First-principles data

| Formula | Symmetry | Method | Remark | Result |
|---|---|---|---|---|
| PtSrSi2Ge | I4mm, no. 107 | DFT-r2SCAN | - | unit-cell volume 192.4 Å³; number of formula units Z 2 |
| Hg4Te3S | P-43m, no. 215 | DFT (LDA) | - | conventional cell volume 251.8 Å³; number of formula units Z 1 |
| rock salt lanthanum antimonide | Fm-3m, no. 225 | DFT-PBEsol | - | cell volume V (8 atoms) 268.8 Å³ |
| Lu2SiO5 | P21/c | DFT-r2SCAN | - | cell volume 388.5 Å³; number of atoms in the cell 32 |
| C8H8BrNSe2 | P2_1, no. 4 | rVV10 | - | volume of the unit cell 506.0 Å³; number of formula units Z 2; volume per atom 12.65 Å³ |
| LiCdIrH6 | F-43m | revTPSS | - | unit-cell volume 308.0 Å³; number of atoms in the cell 36 |
| Mn3Cd5Se4Te4 | R3m, no. 160 | DFT-PBEsol | not the ground state | cell volume (hexagonal axes, 48 atoms) 1420 Å³ |
| Nb3N2 | R-3m, no. 166 | PET-MAD-S 1.6 (machine-learned potential) | - | cell volume (hexagonal axes, Z = 3) 188.5 Å³ |